Calculated properties

hexagonal Ag2O (P-3m1) by r2SCAN meta-GGA -> volume of the conventional unit cell (Z = 1) 42.63 Å³